Formula & Symmetry & System & Functional & Remark & Result \\
\hline
yttrium zirconium nickel boride (YZrNi₈B₂) & No. 191 & - & r2SCAN meta-GGA & - & electronic density of states at the Fermi level N(E_F) 0.50 per eV per atom \\
C16H32Co3N6O16S2 & P-1 & - & r2SCAN+rVV10 shifted to the HSE06 gap & - & long-wavelength refractive index 1.63; optical dielectric constant 2.67; optical constant n at 589 nm 1.65; optical birefringence (λ → ∞) 0.073; birefringence (λ = 589 nm) 0.081; ν_d 54 \\
Hf₃Pd₂Zn₄ intermetallic & No. 12 & - & r2SCAN meta-GGA & - & DOS at E_F with SOC 0.50 per eV per atom \\
alpha-Al₂O₃ & - & point defect N_O & r2SCAN, against HSE06's band edges & - & donor ionization energy ΔE_D from the conduction band edge 6.69 eV; trap depth of the deepest defect level, relative to the nearest band edge 3.16 eV; acceptor CTL w.r.t. VBM 3.16 eV; defect capture barrier E_b (classical) 2.30 eV; E_peak of the acceptor emission 3.56 eV \\
Ca2RuPtSn4 & Amm2 & - & r2SCAN meta-GGA & - & Ca 3d partial density of states at the Fermi level per eV per Ca atom 0.25; Ru 4d partial density of states at the Fermi level per eV per Ru atom 0.72; Pt 5d partial density of states at the Fermi level per eV per Pt atom 0.15; Sn 5s partial density of states at the Fermi level per eV per Sn atom 0.041; Sn 5p partial density of states at the Fermi level per eV per Sn atom 0.28 \\
Ta₂Sb₄O₁₁ & No. 2 & - & r2SCAN meta-GGA & - & theoretical E_g^dir 3.13 eV \\
strontium silver aluminum sulfide (SrAg₂AlS₄) & No. 23 & - & r2SCAN meta-GGA & - & bare conduction-electron plasma energy E_p 2.09 eV; smallest principal Drude plasma energy ħω_p 1.89 eV; lowest plasmon energy 1.10 eV; photon-energy span of the clear window above the plasmon 0.00 eV; solar absorptance of an opaque sample 78 %; daylight transmittance of a 10 nm film 81 % \\
Rb2CaThS4 & P2/m & - & r2SCAN+rVV10 & - & V_zz(Ca) 1.16 ×10²¹ V/m²; asymmetry parameter of the electric field gradient at Ca 0.19; absolute value of the nuclear quadrupole coupling constant of calcium 1.15 MHz; highest pure quadrupole resonance frequency of calcium 0.245 MHz; V_zz(Th) 20.4 ×10²¹ V/m²; asymmetry parameter of the electric field gradient at Th 0.73 \\
TeSe & Fm-3m & - & r2SCAN+rVV10 & - & bare conduction-electron plasma energy E_p 11.32 eV; lowest plasmon energy 6.06 eV; plasmonic FOM (−Re ε/Im ε) at 633 nm 13; solar absorptance of an opaque sample 3 %; daylight transmittance of a 10 nm film 25 %; average interband ε₂ between 800 and 2500 nm 20 \\
amorphous Si₃₁.₈Al₉O₂₃.₇N₃₅.₅ & - & - & r2SCAN+rVV10 & a learned potential made the glass & density 2.90 g cm⁻³ \\
libethenite-type Co₂(PO₄)(OH) & - & - & r2SCAN+U & - & ⟨V_Bader⟩(Co) 10.0 Å³; ⟨V_Bader⟩(H) 2.9 Å³; ⟨V_Bader⟩(P) 2.8 Å³; ⟨V_Bader⟩(O) 14.3 Å³ \\
Sr₂Ca₃Au₄ intermetallic & No. 14 & - & r2SCAN meta-GGA & - & Au–Au nearest-neighbor distance 2.89 Å; shortest Ca–Au distance 3.03 Å; shortest Sr–Au distance 3.26 Å \\